According to r2SCAN+rVV10, LiCaYN2 (P3m1) has a magnetic moment of 0.00 μB per formula unit.